Simulation summary

- Al7ZnBa2 [P-4m2, tetragonal]: DFT-r2SCAN quadrupole coupling size (Zn) 11.4 MHz, highest NQR line (Zn) 3.43 MHz
- AlNiLa2O6 [C2/m, monoclinic]: r2SCAN+U quadrupole coupling size (Ni) 22.0 MHz, highest NQR line (Ni) 11.0 MHz, field gradient Vzz (Al) -2.00 ×10²¹ V/m², field gradient's asymmetry (Al) 0.10, quadrupole coupling size (Al) 7.07 MHz, highest NQR line (Al) 2.12 MHz
- Bi2Au2Ba [I4/mmm, tetragonal]: r2SCAN+rVV10 quadrupole coupling size (Bi) 484 MHz, highest NQR line (Bi) 80.7 MHz
- CaSrN2 [C2/m, monoclinic]: DFT-r2SCAN quadrupole coupling size (Ca) 3.98 MHz, highest NQR line (Ca) 0.801 MHz
- CsScMo2O8 [P-3m1]: DFT-r2SCAN quadrupole coupling size (Sc) 3.51 MHz, highest NQR line (Sc) 0.753 MHz, field gradient Vzz (Mo) 2.44 ×10²¹ V/m², field gradient's asymmetry (Mo) 0.00, quadrupole coupling size (Mo) 1.30 MHz, highest NQR line (Mo) 0.389 MHz
- Al2Pd9Mn [P4/mmm, tetragonal]: DFT-r2SCAN quadrupole coupling size (Al) 0.418 MHz, highest NQR line (Al) 0.125 MHz
- SrPd2InSn [P4/nmm]: DFT-r2SCAN quadrupole coupling size (In) 29.3 MHz, highest NQR line (In) 4.88 MHz, field gradient Vzz (Sn) -0.29 ×10²¹ V/m², field gradient's asymmetry (Sn) 0.00
- Bi2ZnTi6 [P-62m, hexagonal]: DFT-r2SCAN quadrupole coupling size (Bi) 161 MHz, highest NQR line (Bi) 26.9 MHz
- ZnPdCa2 [P4/mmm, tetragonal]: DFT-r2SCAN quadrupole coupling size (Pd) 34.2 MHz, highest NQR line (Pd) 10.3 MHz, field gradient Vzz (Zn) -1.63 ×10²¹ V/m², field gradient's asymmetry (Zn) 0.00, quadrupole coupling size (Zn) 4.79 MHz, highest NQR line (Zn) 1.44 MHz
- InCuPd2 [P4/mmm, tetragonal]: DFT-r2SCAN quadrupole coupling size (Cu) 15.1 MHz, highest NQR line (Cu) 7.56 MHz, field gradient Vzz (In) -2.72 ×10²¹ V/m², field gradient's asymmetry (In) 0.00, quadrupole coupling size (In) 50.7 MHz, highest NQR line (In) 8.45 MHz
- Al2GaPtLa [I4mm, tetragonal]: DFT-r2SCAN quadrupole coupling size (Ga) 3.12 MHz, highest NQR line (Ga) 1.56 MHz, field gradient Vzz (Al) 2.83 ×10²¹ V/m², field gradient's asymmetry (Al) 0.09, quadrupole coupling size (Al) 10.0 MHz, highest NQR line (Al) 3.01 MHz
- NbO5As [P4/n, tetragonal]: DFT-r2SCAN quadrupole coupling size (As) 26.0 MHz, highest NQR line (As) 13.0 MHz
- TcCaO4Br [C2/m, monoclinic]: DFT-r2SCAN quadrupole coupling size (Tc) 1.77 MHz, highest NQR line (Tc) 0.279 MHz, field gradient Vzz (Br) -4.69 ×10²¹ V/m², field gradient's asymmetry (Br) 0.47, quadrupole coupling size (Br) 35.0 MHz, highest NQR line (Br) 18.1 MHz
- Ni2TaHf3 [Fmm2, orthorhombic]: DFT-r2SCAN quadrupole coupling size (Ni) 8.89 MHz, highest NQR line (Ni) 4.51 MHz
- Ti2IrAl3 [P63/mmc]: DFT-r2SCAN quadrupole coupling size (Al) 4.87 MHz, highest NQR line (Al) 1.34 MHz
- vanadium(V) oxyfluoride (VOF3) [P21/c, monoclinic]: r2SCAN+rVV10 quadrupole coupling size (O) 1.11 MHz, highest NQR line (O) 0.309 MHz